Simulation summary

CdSnGe2O6 [R3, rhombohedral], using the MgSnGe2O6 cell parameters | r²SCAN+rVV10 | lowest zone-center optical phonon frequency (negative if imaginary) 84.34 cm-1
Y3RhSi3 [C2/m, monoclinic] | r²SCAN | C44 82.9 GPa | C55 58.7 GPa | C66 80.1 GPa | C15 -6.0 GPa | C25 0.4 GPa | C35 0.0 GPa
Mg4CdTe5 [P3m1] | r²SCAN | no 2.316 | refractive index for polarisation parallel to the c-axis 2.319
Al4V2O9 [P-3c1, trigonal] | HSE | highest V on-site moment magnitude within atom-centered spheres 1.53 Bohr magnetons
Ba2Zr7O16 [R-3, rhombohedral], Cl_O, 18f lattice site located at 0.01, 0.27, 0.96 | HSE (remark: further charges may be stable) | E(+/0) - E_VBM 4.82 eV | E_CBM - E(+/0) 0.61 eV
Li2WBr6 [R-3] | r²SCAN+U+rVV10 shifted to the HSE06 gap | calculated absorption threshold measured from the band-gap energy 0.28 eV | energy at which direct absorption first reaches 10 per micrometre 3.09 eV | absorption coefficient at 589 nm from direct transitions 5.0 per μm | limiting efficiency of a 0.5-micrometre-thick solar cell based on the direct absorption spectrum 22.4 %
SrMg6Au4 [P-6m2] | r²SCAN | worst-axis resistivity scaling figure of merit ρ0 × λ 21.9 ×10⁻¹⁶ Ω m²
Lu15ScO24 [C2, monoclinic], T/K = 600 | r²SCAN | Λ_median of heat-carrying phonons 66 nm | median vg (heat carriers) 2.6 km s⁻¹ | median τ of heat-carrying phonons 19 ps